Computed values

Q: What does r²SCAN+rVV10 give for Ba2SnP2 (P21/c, no. 14)?
A: The bulk-to-shear modulus ratio is 1.74, the longitudinal wave velocity is 3.78 km s⁻¹, the transverse wave speed c_T is 2.16 km s⁻¹, the mean acoustic wave velocity is 2.40 km s⁻¹, the Debye temperature is 226 K and the lower limit of lattice thermal conductivity is 0.45 W/m·K.

Task: estimate the r²SCAN result for Pd2Pt3Ge2 (C2/m, no. 12).
Answer: CIELAB lightness L* 76, redness (a*) 0.00, yellowness (b*) 4 and CIELAB chroma C* 4

Task: estimate the r²SCAN result for C10H14 (P21/c).
Answer: r2SCAN gap without SOC 4.00 eV

Q: What does r²SCAN+rVV10 give for the cubic Co2MnSi (110)/cubic Pd (110) interface?
A: The interfacial work of separation is 4.29 J/m2, the shortest nearest-neighbour distance across the interface is 2.44 Å and the contact potential difference (CPD) is -0.09 eV.

Q: What does N12 give for CsNa2CuO2 (I4/mmm, no. 139)?
A: The computed widest band gap in the vicinity of the Fermi level is 1.968 eV and the computed energy separation between the highest filled and lowest empty states is 1.968 eV.

Q: What does r²SCAN give for Cr4AlB6 (Cmmm, no. 65)?
A: The average net Bader charge per Cr atom is 0.77 e, the average net Bader charge per Al atom is 1.63 e and the average net Bader charge per B atom is -0.78 e.

Q: What does r²SCAN give for Co2PdPtGe2 (P21/m, no. 11)?
A: The mean atomic volume is 13.4 A^3/atom.

Q: What does r²SCAN with HSE06 band edges give for a Ga-on-Al antisite defect in ordered Ga0.5Al0.5N (P3m1, no. 156) (growth conditions giving the lowest defect formation energy)?
A: The midgap formation energy is 0.05 eV.

Task: estimate the r²SCAN result for SrMnZrN3 (P21/m, no. 11).
Answer: m_e* 1.20 m_0

Q: What does r²SCAN+rVV10 give for Cs6MgBr8 (Fm-3m, no. 225)?
A: The electric field gradient (EFG) V_zz at cesium nuclei is 7.70 ×10²¹ V/m², the asymmetry parameter of the electric field gradient at Cs is 0.62, the size of the Cs NMR quadrupolar coupling C_Q is 0.639 MHz, the highest NQR transition frequency for Cs is 0.131 MHz and the electric field gradient (EFG) V_zz at magnesium nuclei is 0.00 ×10²¹ V/m².

Q: What does r²SCAN give for AlVO4 (I-4) (remark: signs depend on the cell's orientation)?
A: The second-harmonic generation coefficient d31 is 2.72 pm/V and the second-harmonic generation coefficient d14 is 0.78 pm/V.

Task: estimate the PET-OMat-S (machine-learned potential) result for Mg3Rh2Zn4 (C2/m) (remark: without LO-TO splitting).
Answer: top zone-centre optical mode 305 cm^-1

Task: estimate the GGA-PBEsol result for a substitutional Ge impurity at the Al site in γ′-trinickel aluminide (Pm-3m, no. 221) (11.1% Ge doping).
Answer: density of states N(E) averaged over approximately E_F ± 0.4 eV 0.947 states/eV per atom, spin polarization near E_F -21.47 %, M_tot per cell 5.467 μ_B and maximum atom-resolved spin moment 0.226 μ_B

Task: estimate the r²SCAN result for half-Heusler TaRhSn(331) surface (outermost layer Sn, subsurface Rh, from the bulk band edges).
Answer: surface ionization potential (IP) 4.88 eV

Q: What does r²SCAN+rVV10 with HSE06 band edges give for a vacant Y site in Y3Au3Bi4 (I-43d, no. 220) (remark: further charges may be stable)?
A: The number of unpaired electrons (q = 0) is 1, the number of unpaired electrons (q = -1) is 0.00 and the number of unpaired electrons (q = -3) is 0.00.

Task: estimate the HSE result for Ag2HgSnSe3S (Cm).
Answer: computed band gap 0.54 eV

Task: estimate the HSE result for CuZnF5 (P21/c, no. 14).
Answer: computed E_g (direct) 3.45 eV

Q: What does r²SCAN give for a substitutional Bi impurity at the W site (site 1 of 2) in ordered W0.8Mo0.2N (P-6m2, no. 187) (1/16 substitution)?
A: The density of states N(E) averaged over approximately E_F ± 0.4 eV is 0.341 states/eV per atom.

Task: estimate the r²SCAN with HSE06 band edges result for an Al-on-Nb antisite defect in monoclinic aluminum niobate.
Answer: trap level E_t − E_v (2+/+) 0.14 eV, trap depth E_c − E_t (2+/+) 4.98 eV, trap level E_t − E_v (+/-) 1.69 eV, trap depth E_c − E_t (+/-) 3.43 eV, trap level E_t − E_v (-/2-) 2.66 eV and trap depth E_c − E_t (-/2-) 2.45 eV

Q: What does r²SCAN+rVV10 give for BaCaSe2 (P63/mmc)?
A: The E_f is -2.31 eV per atom.

Task: estimate the HSE result for Ba5As4(100) surface (Cmce, no. 64) (outermost layer As, subsurface 2 Ba, from the bulk band edges).
Answer: surface EA 3.18 eV

Task: estimate the r²SCAN+rVV10 result for NaAu2Sb2 (C2/m).
Answer: E_f -0.23 eV per atom

Q: What does r²SCAN+rVV10 give for AgBiTeSe (P63mc, no. 186)?
A: The electric field gradient (EFG) V_zz at tellurium nuclei is -1.71 ×10²¹ V/m², the asymmetry parameter of the electric field gradient at Te is 0.00, the electric field gradient (EFG) V_zz at selenium nuclei is -2.68 ×10²¹ V/m² and the asymmetry parameter of the electric field gradient at Se is 0.00.

Q: What does GGA-PBEsol give for KCdBiCl6 (P312, no. 149)?
A: The lowest zone-center optical phonon frequency (negative if imaginary) is 33.96 cm^-1, the ε_∞ (isotropic average) is 3.196, the long-wavelength index of refraction (isotropic average) is 1.788 and the birefringence (n_e − n_o) is -0.171.

Task: estimate the r²SCAN+U result for orthorhombic perovskite ScVO3(121) surface.
Answer: energy change upon NH3 adsorption on a metal or metalloid ion -1.35 eV

Q: What does r²SCAN+U+rVV10 give for NaVI4 (P-1, no. 2)?
A: The hull distance is 40 meV/atom, the density ρ is 4.63 g/cm^3 and the ΔH_f (incl. SOC) is -0.826 eV per atom.

Task: estimate the r²SCAN+rVV10 result for Zr (0001) deposited on β-YF3-structured YF3 (010) (remark: this method failed a lab check: a work of adhesion's change between two substrates).
Answer: interfacial work of separation 0.840 J/m2, W_adh (upper limit 2 × metal surface energy) 0.844 J/m2 and wetting angle 125 deg

Q: What does r²SCAN give for Mg3In2Al (Cmmm)?
A: The CIELAB lightness L* is 93, the redness (a*) is 0.00, the yellowness (b*) is -2 and the CIELAB chroma C* is 2.

Q: What does r²SCAN give for zircon-type europium arsenate(100) surface (outermost layer O, subsurface EuAsO2)?
A: The local magnetic moment of the topmost Eu atoms is 5.98 μ_B.

Q: What does r²SCAN give for In5NSb4 (I-4, no. 82)?
A: The lowest zone-center optical phonon frequency (negative if imaginary) is 48.74 cm^-1.

Q: What does r²SCAN give for Na2Pd(NO2)4 (Pna21, no. 33)?
A: The DOS effective mass m_d* of the conduction band is 5.4 m_0, the effective conduction band density of states (300 K) is 3.1e+20 cm^-3, the energy separation between the two lowest conduction bands is 0.00 eV, the m_h* is 16 m_0, the density of states effective mass of holes is 15 m_0 and the VB effective density of states at room temperature is 1.5e+21 cm^-3.

Q: What does rev-vdW-DF2 give for rock-salt silver fluoride (Fm-3m, no. 225)?
A: The E_f is -0.97 eV per atom.
Measurements on it find a formation enthalpy of -204.6 kJ/mol (rock salt (B1), 298.15 K).